{"compound": "Rb2CdHfSe4 (rubidium cadmium hafnium selenide)", "space_group": "P-6m2", "method": "PET-OMAD-S (machine-learned potential)", "cell volume [Å³]": 265.6, "number of formula units Z": 1, "volume per atom [Å³]": 33.20}
{"compound": "SrPt5Au7", "space_group": "Imm2", "method": "r²SCAN", "unit cell volume [Å³]": 476.8, "number of atoms in the cell": 26}
{"compound": "AlB7N8", "space_group": "Cm", "method": "r2SCAN+D3(BJ)", "volume of the conventional unit cell [Å³]": 305.8, "number of atoms in the cell": 32}
{"compound": "CuHg3Al8 intermetallic", "space_group": "Pm-3m", "method": "GGA-PBEsol", "volume of the conventional unit cell [Å³]": 225.8, "number of atoms in the cell": 12}
{"compound": "CoTe7Se8O32", "space_group": "P1", "method": "HSEsol", "unit cell volume (48 atoms) [Å³]": 730.6}
{"compound": "Sn2GeSiN4", "space_group": "Pmc21", "method": "PET-OMAD-S (machine-learned potential)", "unit cell volume (16 atoms) [Å³]": 211.3, "volume per atom [Å³]": 13.21}
{"compound": "monoclinic indium(II) selenide", "method": "optB88-vdW", "unit cell volume (8 atoms) [Å³]": 224.3}
{"compound": "InAlSe2 (indium aluminum selenide)", "space_group": "R-3m", "method": "TM", "volume of the conventional unit cell (hexagonal axes) [Å³]": 273.0, "number of formula units Z": 3}
{"compound": "MgMoTeO6", "space_group": "P312", "method": "GGA-PBEsol", "volume of the unit cell (Z = 1) [Å³]": 106.7}
{"compound": "antifluorite dipotassium hexachloroplatinate", "method": "GGA-PBEsol", "unit cell volume (Z = 4) [Å³]": 915.9, "volume per atom [Å³]": 25.44}
{"compound": "LaCu5 intermetallic", "space_group": "F-43m", "method": "PET-OMat-S (machine-learned potential)", "volume of the unit cell [Å³]": 372.3, "number of atoms in the cell": 24}
{"compound": "BaPb3S4 (barium lead sulfide)", "space_group": "P4/mmm", "method": "r²SCAN", "unit cell volume (8 atoms) [Å³]": 226.8}
{"compound": "WO3 (tungstia)", "space_group": "Pm-3m", "method": "SevenNet-0 (machine-learned potential)", "conventional cell volume [Å³]": 57.57, "number of formula units Z": 1}
{"compound": "HgLi3 intermetallic", "space_group": "Fm-3m", "method": "GGA-PBE", "cell volume (Z = 4) [Å³]": 282.7, "volume per atom [Å³]": 17.67}
{"compound": "Pd2PtIn3 intermetallic", "space_group": "P-3m1", "method": "HSE12s", "unit cell volume (6 atoms) [Å³]": 104.8}
{"compound": "U3TiSb5 (uranium titanium antimonide)", "space_group": "P6_3/mcm", "method": "r²SCAN", "unit-cell volume (Z = 2) [Å³]": 461.5}